Simulation summary

According to B3PW91, ordered Si0.5Sn0.5 [P-6m2, no. 187] (-0.8% biaxial strain in the (0001) plane) has a calculated smallest direct gap of 1.198 eV, an energy relative to the unstrained cell of 1.892 meV/atom and a mean in-plane stress, positive in tension of -1.304 GPa.
According to r2SCAN+U, BaBiCr2O8 [C2/m] has a sizes of spin moments (with spin-orbit coupling, Cr) of 0.41 μB and a net spin moment (with spin-orbit coupling) of 0.98 μB per formula unit.
According to r2SCAN+U, MnW(PO4)2 [P21/m] has an elastic constant (C46) of 6.1 GPa.
According to r²SCAN, the (101) facet of Li4TaO5 [I4/m, no. 87] (outermost layer Li, subsurface O) has a work function of 5.20 eV.
At the GGA-PBEsol level, Bi2TlO4F [C2/m, no. 12] shows a static dielectric constant of 40.0.
At the r²SCAN level, K2CdGe2O6 [C2221] shows a formation energy of -1.81 eV/atom.
According to r2SCAN+rVV10, LaY2Sb2 [P4/mbm, no. 127] has a volume of 29.3 Å³/atom.
At the r²SCAN level, Fe2Co3Al [Cmmm, no. 65] shows a mean energy of a set of vacancies of 1.81 eV.